First-principles data

CuAu-ordered GaAlN2 (P-4m2) by DFT-LDA => unit cell volume 42.71 Å³, number of formula units Z 1
FeB-type TiSi by DFT (PBEsol) => unit cell volume 116.0 Å³, number of atoms in the cell 8, volume per atom 14.49 Å³
SrPbSn2O6 (I-42m) by DFT (PBE) => volume of the conventional unit cell 277.6 Å³, number of atoms in the cell 20
Ca3Sc8In3S16 (R-3m) by r2SCAN+rVV10 => unit cell volume (hexagonal axes) 1999 Å³, number of formula units Z 3
InYI4 (C2/m) by vdW-DF3-opt1 => volume of the conventional unit cell 495.0 Å³, number of formula units Z 2
SrLaS2F (P4/nmm) by r2SCAN meta-GGA => cell volume V 243.0 Å³, number of atoms in the cell 10, volume per atom 24.30 Å³
Al2BeSiN4 (I-42m) by HSE06 hybrid DFT => volume of the unit cell 149.8 Å³, number of atoms in the cell 16, volume per atom 9.360 Å³
Na4(O2)(OH)2 (Cmce) by r2SCAN+rVV10 => conventional cell volume 504.0 Å³, number of formula units Z 4